DFT results

## VFePt3Ni3 (P-4m2)
PET-OMat-S (machine-learned potential) results
conventional cell volume: 105.2 Å³
number of atoms in the cell: 8
volume per atom: 13.15 Å³

## Sn2GeSe3 (P-3m1)
MACE-MPA-0 (machine-learned potential) results
conventional cell volume: 155.2 Å³
number of formula units Z: 1

## hafnium diselenide (P4_2/nmc)
DFT-PBEsol results
conventional cell volume: 137.5 Å³
number of formula units Z: 2

## VCr7Fe (Fmm2)
MACE-MPA-0 (machine-learned potential) results
conventional cell volume: 429.0 Å³
number of formula units Z: 4

## HgAu2GeTe2Se2 (C2)
HSE06+D3 results
conventional cell volume: 419.5 Å³
number of atoms in the cell: 16

## cubic perovskite cesium strontium fluoride
hybrid DFT (HSE06) results
conventional cell volume: 109.9 Å³
number of atoms in the cell: 5

## CuGa3Te5 (P2_13)
r2SCAN+rVV10 results
conventional cell volume: 1056 Å³
number of atoms in the cell: 36
volume per atom: 29.33 Å³

## Na2ZnSnSe4 (I-42m)
DFT (r2SCAN) results
conventional cell volume: 456.9 Å³
number of formula units Z: 2

## Ti2TaIr (P4_2/mmc)
DFT (LDA) results
conventional cell volume (Z = 2): 123.4 Å³

## VO2(B) (C2/m)
hybrid DFT (HSE06) results
conventional cell volume (Z = 8): 271.0 Å³
volume per atom: 11.29 Å³

## In4Ga2AsP5 (Cm)
DFT (LDA) results
conventional cell volume: 563.6 Å³
number of formula units Z: 2

## zinc-blende GaN (F-43m)
AM05 results
conventional cell volume: 92.26 Å³
number of formula units Z: 4

## Li2AgAs (P63/mmc)
DFT (r2SCAN) results
conventional cell volume (8 atoms): 136.3 Å³
volume per atom: 17.04 Å³

## Tm2Mn3Si5 (P4/mnc)
DFT (r2SCAN) results
conventional cell volume (40 atoms): 602.8 Å³
volume per atom: 15.07 Å³

## NaTl2TiCl6 (P-1)
r2SCAN+U+rVV10 results
conventional cell volume (10 atoms): 256.5 Å³

## Sn5Se5S (C2/m)
DFT (r2SCAN) results
conventional cell volume: 593.3 Å³
number of formula units Z: 2